TiCoIrPt in Pmmm
functional: DFT (r2SCAN)
shear modulus G: 132 GPa
tensile modulus: 335 GPa
Poisson's ratio (μ): 0.27
ρ_calc: 14.9 g cm⁻³
inverse volume compressibility: 241 GPa
A^U: 0.58

Mg2VF6 in P42/mnm
functional: r2SCAN+U
shear modulus G: 45.6 GPa
tensile modulus: 120 GPa
Poisson's ratio (μ): 0.31
ρ_calc: 3.46 g cm⁻³
inverse volume compressibility: 105 GPa
A^U: 2.0

LuMoO4Cl in P-1
functional: DFT (r2SCAN)
shear modulus G: 28.5 GPa
tensile modulus: 75.9 GPa
Poisson's ratio (μ): 0.33
ρ_calc: 5.26 g cm⁻³
inverse volume compressibility: 71.7 GPa
A^U: 1.9

BGGSe (BaGa2GeSe6) in P1
functional: r2SCAN+rVV10
shear modulus G: 16.2 GPa
tensile modulus: 41.9 GPa
Poisson's ratio (μ): 0.29
ρ_calc: 5.15 g cm⁻³
inverse volume compressibility: 33.5 GPa
A^U: 2.0
expt.: BaGa2GeSe6 (trigonal, R3): density 5.201 g/cm³ (calculated from lattice parameters, X-ray)